In$_{4}$Rh$_{2}$Lu$_{3}$ (space group No. 174)
functional: PBE
formation energy: -0.63 eV per atom

CdSe (space group P63/mmc)
functional: r2SCAN
remark: doubtful: it includes the strain energy of another functional's geometry
formation energy: -0.61 eV per atom
observed: CdSe (α, P63mc): formation enthalpy -146.8 kJ/mol, or -0.7607 eV/atom (298.15 K, Knudsen/torsion effusion)